| Compound | Symmetry | Case | measured | Method | Remark | Result |
|---|---|---|---|---|---|---|
| orthorhombic ZrTiN (zirconium titanium nitride) | Pmn2_1, No. 31 | - | - | PBEsol | - | phonon-limited resistivity at 300 K 28 μΩ cm |
| orthorhombic Mg2ZnO3 (magnesium zinc oxide) | Pmmm, No. 47 | at a pressure of 3 GPa | - | PBEsol | - | static dielectric constant 13 |
| rhombohedral calcium carbodiimide (CaCN2) | R-3m, No. 166 | - | - | GW (G₀W₀@PBE) | - | calculated smallest direct gap 6.130 eV |
| orthorhombic CaAgSb (calcium silver antimonide) | Pnma, No. 62 | - | - | a learned potential, Reuss's bound at 300 K, on a structure that the potential relaxed and DFT didn't | - | Reuss bulk modulus at 300 K by a learned potential 55.5 GPa |
| GeBiInTe4 | - | Zr substituting for Bi in a sheet, under +1% of biaxial strain in its plane, 1 in 4 | - | r2SCAN+rVV10 | doubtful | net spin moment of the cell 0.333 μB; largest spin moment on one atom 0.037 μB |
| tetragonal Mn-Co-Pt compound MnCoPt | P4/nmm, No. 129 | - | - | r²SCAN | - | density 12.63 g/cm³; cohesive energy 4.83 eV/atom; states at Fermi level 0.484 per eV per atom |
| PbSnO2 | P4/nmm | sheet, 3 layers | - | PBE+D3(BJ) | - | cleavage energy 0.5 J/m² |
| antifluorite dilithium selenide | - | - | - | LAK | - | hole mass (harmonic mean over directions) 0.666 m_e |
| monoclinic Ga2NbSbO8 | P2, No. 3 | - | - | r²SCAN | - | density 6.31 g/cm³; energy above competing phases 10 meV/atom; cohesive energy 5.29 eV/atom |
| orthorhombic CaTi2O5 (calcium titanium oxide) | Cmcm, No. 63 | - | - | r²SCAN | - | density 3.56 g/cm³; energy above competing phases 68 meV/atom; cohesive energy 6.54 eV/atom |
| rhombohedral PtHfSe2S2 | R-3m, No. 166 | - | - | r2SCAN+D4 | - | formation energy -1.1 eV per atom |
| orthorhombic Na-Au-Bi compound Na2AuBi | Cmcm, No. 63 | - | - | PET-OMAD, quasi-harmonic to first order (on a structure that the potential relaxed and DFT didn't) | - | mean linear thermal expansion at 300 K by a learned potential 38.5 10⁻⁶/K; mean Grüneisen parameter at 300 K by a learned potential 1.76; thermal expansion along a at 300 K by a learned potential 62.9 10⁻⁶/K; thermal expansion along b at 300 K by a learned potential 11.1 10⁻⁶/K; thermal expansion along c at 300 K by a learned potential 41.6 10⁻⁶/K |
| kotulskite (PdTe) | P63/mmc | -0.75% biaxial strain in the (0001) plane | - | MACE-MPA-0 (machine-learned potential) | - | energy relative to the unstrained cell 0.743 meV/atom; mean in-plane stress, positive in tension -0.695 GPa |
| rhombohedral ZnGaSbTe | R3m, No. 160 | temperature: 300, grain: 50 | - | Boltzmann equation in r2SCAN+rVV10 | - | mean lattice thermal conductivity at 300 K by the Boltzmann equation in r2SCAN 16.62 W/(m K); lattice thermal conductivity in r2SCAN with dispersion forces at 300 K in grains of 50 nm 5.5 W/(m K) |
| hexagonal ReB2 | P63/mmc | at 16 GPa | - | PBEsol | - | resistivity from phonons at 300 K (in the basal plane) 10.21 μΩ cm; resistivity from phonons at 300 K (along c) 2.366 μΩ cm; electron-phonon coupling constant λ 0.208; electrons' mean free path at 300 K 20.81 nm |
| hexagonal Gd-Mg-Ag compound GdMgAg | P-62m, No. 189 | - | - | PBE | - | density 6.56 g/cm³; energy above competing phases -47 meV/atom; cohesive energy 2.86 eV/atom; states at Fermi level 1.00 per eV per atom |
| AuInSn | P4/nmm | - | - | r²SCAN | - | density of states within about 0.2 eV of the Fermi level 0.363 states/eV per atom |
| Hg3TiMoO2F8 | P1 | - | - | r²SCAN | - | formation energy -2.4 eV per atom |
| half-Heusler HfNiSi | - | - | - | SCAN | - | formation energy -0.9 eV per atom |
| ScAlN2 | P3m1 | +1.6% biaxial strain in the (0001) plane | - | SevenNet-l3i5 (machine-learned potential) | - | volume 13 Å³ per atom |
| monoclinic barium metavanadate (BaV2O6) | C2/m, No. 12 | - | - | HSE06 | - | calculated band gap 4.0 eV |
| Cd2SeS | Pmc21 | - | - | a calculation of effective masses (r2SCAN on HSE06's structure, without spin-orbit coupling) | - | distance from the holes' edge to the other spin's 0.00 eV; mean mass of the heavier carrier in r2SCAN 1.02 mₑ |
| La2CoGaO6 | P4/m | - | - | r2SCAN+U | - | volume 11 Å³ per atom |
| rock salt calcium monosulfide | - | +1% strain applied along the [001] axis | - | PBE+D4 | doubtful | electron effective mass 0.42 electron masses |
| TaNiB2 | Pnma | - | - | r²SCAN | - | mean linear thermal expansion at 300 K in the full quasi-harmonic approximation by r2SCAN 6.5 10⁻⁶/K; share of the positive part of the expansion at 300 K that modes with a negative Grüneisen parameter cancel, by r2SCAN 0.0 % |
| orthorhombic Al2ClF5 | Cmcm, No. 63 | - | - | HSE06 | - | calculated least direct gap 5.40 eV |
| A-lanthanum sesquioxide | - | - | band gap 5.5 eV | PBE0@PBE | - | calculated band gap 6.5 eV |
| Ag2CuFeO4 | P2/m | - | - | r2SCAN+U | - | volume 12 Å³ per atom |
| orthorhombic SrInGaO4 (strontium indium gallium oxide) | Pnma, No. 62 | compare: mixture | - | LDA | - | volume in LDA 14.38 Å³ per atom; formation energy in LDA -2.391 eV per atom |
| cubic Mg2FeBr6 (magnesium iron bromide) | Fm-3m, No. 225 | - | - | SevenNet-0 (machine-learned potential) | - | lowest optical phonon at the zone centre (negative if imaginary) -145.1 cm⁻¹ |
| beta-sodium azide | - | - | - | LDA | - | elastic constant C44 -13.79 GPa |
| tetradymite-type Hf2PTe2 | - | - | - | r²SCAN | - | bulk modulus 33 GPa |